Simulation summary

Compound & Symmetry & Functional & Energy above the ground-state hull [meV per atom] & E$_{coh}$ [eV per atom] & Density of states at the Fermi level [per eV per atom] & Bare Sommerfeld coefficient [mJ/(mol K²)] & Crystal density [g cm⁻³] \\
\hline
Rh$_{5}$Zr$_{3}$ & Cmmm & DFT-r2SCAN & 6 & 6.39 & 0.40 & 7.60 & 9.96 \\